LiBeN in F-43m, temperature: 300 by Boltzmann equation in PET-MAD, on a structure that the potential relaxed and DFT didn't => share of the lattice thermal conductivity that is tunnelling between modes at 300 K by the Boltzmann equation in a learned potential 4.51 %, share of the heat-carrying phonons' scattering that is by four-phonon collisions at 300 K by the Boltzmann equation in a learned potential 9.5 %, free path beyond which half of the heat is carried at 300 K by the Boltzmann equation in a learned potential 14.0 nm, lattice thermal conductivity along a at 300 K by the Boltzmann equation in a learned potential 19.51 W/(m K), lattice thermal conductivity along b at 300 K by the Boltzmann equation in a learned potential 19.51 W/(m K), lattice thermal conductivity along c at 300 K by the Boltzmann equation in a learned potential 19.51 W/(m K)
KNaAl4Ge2As2 in P-3m1, temperature: 300 by Boltzmann equation in PET-MAD, on a structure that the potential relaxed and DFT didn't => share of the lattice thermal conductivity that is tunnelling between modes at 300 K by the Boltzmann equation in a learned potential 2.20 %, share of the heat-carrying phonons' scattering that is by four-phonon collisions at 300 K by the Boltzmann equation in a learned potential 12.6 %, free path beyond which half of the heat is carried at 300 K by the Boltzmann equation in a learned potential 27.2 nm, lattice thermal conductivity along a at 300 K by the Boltzmann equation in a learned potential 7.09 W/(m K), lattice thermal conductivity along b at 300 K by the Boltzmann equation in a learned potential 7.09 W/(m K), lattice thermal conductivity along c at 300 K by the Boltzmann equation in a learned potential 1.68 W/(m K)
YCuO2 in R-3m, temperature: 300 by Boltzmann equation in PET-MAD, on a structure that the potential relaxed and DFT didn't => share of the lattice thermal conductivity that is tunnelling between modes at 300 K by the Boltzmann equation in a learned potential 0.52 %, share of the heat-carrying phonons' scattering that is by four-phonon collisions at 300 K by the Boltzmann equation in a learned potential 16.7 %, free path beyond which half of the heat is carried at 300 K by the Boltzmann equation in a learned potential 136.3 nm, lattice thermal conductivity along a at 300 K by the Boltzmann equation in a learned potential 19.57 W/(m K), lattice thermal conductivity along b at 300 K by the Boltzmann equation in a learned potential 19.57 W/(m K), lattice thermal conductivity along c at 300 K by the Boltzmann equation in a learned potential 24.75 W/(m K)
MgGeAs2 in I-42d, temperature: 300 by Boltzmann equation in PET-MAD, on a structure that the potential relaxed and DFT didn't => share of the lattice thermal conductivity that is tunnelling between modes at 300 K by the Boltzmann equation in a learned potential 1.00 %, share of the heat-carrying phonons' scattering that is by four-phonon collisions at 300 K by the Boltzmann equation in a learned potential 9.0 %, free path beyond which half of the heat is carried at 300 K by the Boltzmann equation in a learned potential 181.2 nm, lattice thermal conductivity along a at 300 K by the Boltzmann equation in a learned potential 16.34 W/(m K), lattice thermal conductivity along b at 300 K by the Boltzmann equation in a learned potential 16.34 W/(m K), lattice thermal conductivity along c at 300 K by the Boltzmann equation in a learned potential 17.07 W/(m K)